With PET-OMat-S (machine-learned potential), we obtain for rock salt lithium chloride (Fm-3m) a conventional cell volume of 136.0 Å³ and a number of formula units Z of 4.